Q: What does DFT-PBEsol give for InAlZr2 [Pmmm, #47]?
A: The lowest q = 0 optical phonon frequency ν_opt (minus sign if imaginary) is 102.5 cm⁻¹, the electron-phonon mass enhancement parameter λ is 0.483 and the conduction-electron mean free path at room temperature is 5.481 nm.

Q: What does HSE06 with spin–orbit coupling give for the Hg0.1875Cd0.8125S0.875Te0.125/InAs0.25P0.625Sb0.125 interface grown on InAs(110) (remark: this method failed a lab check: barrier for electrons)?
A: The E_c(second layer) - E_c(first layer) is 0.105 eV.

Task: estimate the r²SCAN+U result for CoMn2Ti3P6O24 [P1, #1].
Answer: elastic stiffness C24 -0.3 GPa, elastic stiffness C25 1.7 GPa, elastic stiffness C26 -9.3 GPa, elastic stiffness C34 -5.2 GPa, elastic stiffness C35 -7.8 GPa and elastic stiffness C36 -1.5 GPa

Task: estimate the DFT (r2SCAN) result for RuSr2K3O6 [C2/m, #12].
Answer: asymptotic Curie temperature -32 K

Q: What does r²SCAN shifted to the HSE06 gap give for LaBiO2Se [P21/m]?
A: The long-wavelength index of refraction is 2.51, the high-frequency dielectric constant ε_∞ is 6.32, the optical constant n at 589 nm is 2.68, the birefringence Δn at long wavelengths is 0.104, the double refraction for 589 nm light is 0.117 and the Abbe number is 12.

Task: estimate the r²SCAN+rVV10 result for CrSiSe3 [R-3, #148] (at 600 kelvin).
Answer: phonon frequency below which 50% of the heat is carried for a grain size of 100 nm 61 cm⁻¹ and phonon frequency below which 90% of the heat is carried for a grain size of 100 nm 111 cm⁻¹

Q: What does r²SCAN+rVV10 shifted to the HSE06 gap give for C11H9F2NO2 [P-1, #2]?
A: The photon energy at which the direct absorption coefficient reaches 1 μm⁻¹ is 3.65 eV, the computed blueshift of the absorption onset from the bandgap is 0.19 eV, the photon energy at which the direct absorption coefficient reaches 10 μm⁻¹ is 3.70 eV, the absorption coefficient at 589 nm from direct transitions is 0.00 per μm and the limiting efficiency of a 0.5-micrometre-thick solar cell based on the direct absorption spectrum is 0.8 %.

Task: estimate the r²SCAN+rVV10 result for Bi2Ca4O (001) [I4/mmm, #139] (Ca termination above Bi).
Answer: specific surface energy 0.5 J/m2